Simulation summary

FrLa2AgS4 (space group Cmcm, orthorhombic) was studied in r²SCAN+rVV10, where its electric field gradient Vzz at Fr equals -7.69 ×10²¹ V/m², its (Vxx − Vyy)/Vzz at the Fr site equals 0.73, its electric field gradient Vzz at Ag equals -4.32 ×10²¹ V/m², its (Vxx − Vyy)/Vzz at the Ag site equals 0.18, its electric field gradient Vzz at La equals 3.84 ×10²¹ V/m² and its (Vxx − Vyy)/Vzz at the La site equals 0.12.
Within r2SCAN, Sc3CoIr2Sn3 (space group P-62m, hexagonal) is found to have an electric field gradient Vzz at Sc of 3.28 ×10²¹ V/m², a (Vxx − Vyy)/Vzz at the Sc site of 0.51, an absolute value of eQV_zz/h at the scandium nucleus of 17.4 MHz, a highest zero-field quadrupole resonance frequency of the Sc nuclei of 3.63 MHz, an electric field gradient Vzz at Co of 13.3 ×10²¹ V/m² and a (Vxx − Vyy)/Vzz at the Co site of 0.01.
Within r2SCAN, Y8CN3S3 (space group R-3m, rhombohedral) is found to have an electric field gradient Vzz at S of -1.55 ×10²¹ V/m², a (Vxx − Vyy)/Vzz at the S site of 0.45, an absolute value of eQV_zz/h at the sulfur nucleus of 2.60 MHz and a highest zero-field quadrupole resonance frequency of the S nuclei of 1.34 MHz.
Fr2CuCrSe4 (space group Fddd) was studied in r²SCAN+rVV10, where its electric field gradient Vzz at Fr equals 10.7 ×10²¹ V/m², its (Vxx − Vyy)/Vzz at the Fr site equals 0.93, its electric field gradient Vzz at Cu equals -2.03 ×10²¹ V/m², its (Vxx − Vyy)/Vzz at the Cu site equals 0.21, its absolute value of eQV_zz/h at the copper nucleus equals 10.8 MHz and its highest zero-field quadrupole resonance frequency of the Cu nuclei equals 5.45 MHz.
Within r2SCAN, Na2AgCuF8 (space group P-1, triclinic) is found to have an electric field gradient Vzz at Cu of -25.9 ×10²¹ V/m², a (Vxx − Vyy)/Vzz at the Cu site of 0.02, an absolute value of eQV_zz/h at the copper nucleus of 138 MHz and a highest zero-field quadrupole resonance frequency of the Cu nuclei of 68.8 MHz.
Within r2SCAN, Hf3PdAl3Si2 (space group P-62m, hexagonal) is found to have an electric field gradient Vzz at Hf of -6.60 ×10²¹ V/m², a (Vxx − Vyy)/Vzz at the Hf site of 0.12, an absolute value of eQV_zz/h at the hafnium nucleus of 538 MHz, a highest zero-field quadrupole resonance frequency of the Hf nuclei of 115 MHz, an electric field gradient Vzz at Pd of -2.32 ×10²¹ V/m² and a (Vxx − Vyy)/Vzz at the Pd site of 0.00.
Within r2SCAN, Rb4U3SnO12 (space group Im-3m, cubic) is found to have an electric field gradient Vzz at Rb of 1.78 ×10²¹ V/m², a (Vxx − Vyy)/Vzz at the Rb site of 0.00, an absolute value of eQV_zz/h at the rubidium nucleus of 5.73 MHz, a highest zero-field quadrupole resonance frequency of the Rb nuclei of 2.87 MHz, an electric field gradient Vzz at U of 29.4 ×10²¹ V/m² and a (Vxx − Vyy)/Vzz at the U site of 0.00.
Within r2SCAN, Pd2Pt2Cu3 (space group C2/m, monoclinic) is found to have an electric field gradient Vzz at Pd of -1.52 ×10²¹ V/m², an absolute value of eQV_zz/h at the palladium nucleus of 24.2 MHz and a highest zero-field quadrupole resonance frequency of the Pd nuclei of 7.26 MHz.
BaSn2Ge2 (space group I4/mmm) was studied in r2SCAN, where its electric field gradient Vzz at Ba equals -2.40 ×10²¹ V/m², its (Vxx − Vyy)/Vzz at the Ba site equals 0.00, its absolute value of eQV_zz/h at the barium nucleus equals 13.7 MHz, its highest zero-field quadrupole resonance frequency of the Ba nuclei equals 6.86 MHz, its electric field gradient Vzz at Sn equals -11.5 ×10²¹ V/m² and its (Vxx − Vyy)/Vzz at the Sn site equals 0.00.
Ti5TaC5 (space group C2/m, monoclinic) was studied in r2SCAN, where its electric field gradient Vzz at Ta equals 3.17 ×10²¹ V/m², its (Vxx − Vyy)/Vzz at the Ta site equals 0.18, its absolute value of eQV_zz/h at the tantalum nucleus equals 243 MHz and its highest zero-field quadrupole resonance frequency of the Ta nuclei equals 52.0 MHz.
Within r²SCAN+U, Sr3LaTi4O12 (space group Amm2, orthorhombic) is found to have an electric field gradient Vzz at La of -7.92 ×10²¹ V/m², a (Vxx − Vyy)/Vzz at the La site of 0.24, an absolute value of eQV_zz/h at the lanthanum nucleus of 39.4 MHz and a highest zero-field quadrupole resonance frequency of the La nuclei of 8.40 MHz.
Within r²SCAN+rVV10, C19H11Cl2MnN3 (space group P-1) is found to have an electric field gradient Vzz at Mn of -3.32 ×10²¹ V/m², a (Vxx − Vyy)/Vzz at the Mn site of 0.39, an absolute value of eQV_zz/h at the manganese nucleus of 26.5 MHz and a highest zero-field quadrupole resonance frequency of the Mn nuclei of 7.73 MHz.